Simulation summary

According to MACE-MPA-0 (machine-learned potential), wurtzite CdSe (space group P6$_{3}$mc, hexagonal) has a unit cell volume of 121.2 Å³ and a number of formula units Z of 2.
At the PET-OMat-S (machine-learned potential) level, RbAuC2 (space group P42/mmc) shows a unit cell volume (8 atoms) of 228.0 Å³ and a volume per atom of 28.50 Å³.
According to DFT (r2SCAN), Zr5Ge4 (space group P63/mcm) has a unit cell volume of 343.4 Å³ and a number of atoms in the cell of 18.
According to r2SCAN+rVV10, monoclinic AlCrGeSe$_{5}$ (space group P2$_{1}$/c, monoclinic) has a unit cell volume (Z = 4) of 878.4 Å³.
At the DFT (r2SCAN) level, orthorhombic AgCs$_{2}$S$_{4}$V (space group Fddd, orthorhombic) shows a unit cell volume (Z = 8) of 2025 Å³.
According to DFT-PBEsol, tetragonal Co$_{2}$CuHf (space group P4/mmm, tetragonal) has a unit cell volume (Z = 1) of 49.97 Å³.
According to hybrid DFT (HSE06), tetragonal BaNd$_{2}$S$_{4}$ (space group I$\bar{4}$2d, tetragonal) has a unit cell volume (28 atoms) of 687.4 Å³.
According to DFT (r2SCAN), tetragonal MgZn$_{4}$Zr$_{3}$ (space group I4/mmm, tetragonal) has a unit cell volume (16 atoms) of 286.2 Å³ and a volume per atom of 17.89 Å³.
At the PET-OMat-S (machine-learned potential) level, tetragonal Fe$_{4}$NiPt$_{4}$ (space group I4/mmm, tetragonal) shows a unit cell volume of 246.9 Å³ and a number of formula units Z of 2.
According to PET-OMAD-S (machine-learned potential), chalcopyrite N$_{2}$NaP has a unit cell volume (Z = 4) of 173.3 Å³.
According to MACE-MPA-0 (machine-learned potential), orthorhombic Cr$_{3}$Ir (space group Immm, orthorhombic) has a unit cell volume of 99.80 Å³, a number of atoms in the cell of 8 and a volume per atom of 12.47 Å³.
At the PET-OMat-S (machine-learned potential) level, orthorhombic CoMo$_{5}$Ta$_{2}$ (space group Pmmm, orthorhombic) shows a unit cell volume (8 atoms) of 126.0 Å³.
At the DFT (r2SCAN) level, CoAs2 (space group Pbca) shows a unit cell volume of 365.5 Å³ and a number of formula units Z of 8.
At the hybrid DFT (HSE06) level, hexagonal Cd$_{2}$Ti (space group P6/mmm, hexagonal) shows a unit cell volume (3 atoms) of 59.61 Å³.
According to DFT-PBEsol, orthorhombic ordered In$_{0.5}$Ga$_{0.5}$Se (space group I222, orthorhombic) has a unit cell volume (16 atoms) of 388.7 Å³.
According to DFT-PBEsol, cubic CuSe$_{4}$Zr$_{2}$ (space group Fd$\bar{3}$m, cubic) has a unit cell volume of 1256 Å³, a number of formula units Z of 8 and a volume per atom of 22.43 Å³.
At the DFT (r2SCAN) level, orthorhombic MnSbTi (space group Pnma, orthorhombic) (remark: doubtful) shows a unit cell volume (12 atoms) of 220.1 Å³.
At the LAK level, orthorhombic AsNbPTa (space group Imm2, orthorhombic) shows a unit cell volume of 136.4 Å³ and a number of formula units Z of 2.
According to r2SCAN+SOC, orthorhombic ordered PbSe$_{0.75}$Te$_{0.25}$ (space group Cmmm, orthorhombic) has a unit cell volume of 489.3 Å³ and a number of atoms in the cell of 16.
At the DFT-PBEsol level, monoclinic O$_{8}$SnSr$_{2}$Ti$_{2}$ (space group C2/m, monoclinic) shows a unit cell volume of 358.4 Å³ and a number of formula units Z of 2.
According to PET-OMAD-S+D3(BJ) (machine-learned potential), orthorhombic Al$_{8}$AsPSb$_{6}$ (space group Amm2, orthorhombic) has a unit cell volume (32 atoms) of 838.0 Å³ and a volume per atom of 26.19 Å³.
At the DFT-PBEsol level, orthorhombic AuTa (space group Cmmm, orthorhombic) shows a unit cell volume (Z = 2) of 67.96 Å³.
At the DFT (r2SCAN) level, tetragonal Al$_{2}$CuN$_{4}$P (space group I$\bar{4}$, tetragonal) shows a unit cell volume of 158.7 Å³ and a number of atoms in the cell of 16.
At the DFT-PBE level, orthorhombic CNZr$_{2}$ (space group Pmmm, orthorhombic) shows a unit cell volume (Z = 1) of 50.38 Å³ and a volume per atom of 12.60 Å³.